monoclinic zirconium(IV) oxide in P21/c, #14, Zr-site vacancy paired with a Cl atom occupying an O lattice site; r²SCAN (remark: Cl_O–v_Zr can rearrange into a lower defect); metastable transition level above valence band (-1/-2) 1.47 eV; metastable transition level above valence band (-2/-3) 1.04 eV
tetragonal CuHg2AlS4 in I-4, #82, hole-type charge carriers; HSE06+SOC; Seebeck coefficient at 300 K (doping 1e+18 per cm³) 612 μV/K; Seebeck coefficient at 300 K (doping 1e+19 per cm³) 415 μV/K; Seebeck coefficient at 300 K (doping 1e+20 per cm³) 230 μV/K; Seebeck coefficient at 300 K (doping 1e+21 per cm³) 84 μV/K
Tl2YPaSe4 in P2/m; r2SCAN+rVV10; states at Fermi level with spin-orbit coupling 0.36 per eV per atom
monoclinic pentasulfur hexanitride (10-1) in C2/c, #15; r2SCAN+rVV10; surface energy 0.2 J/m²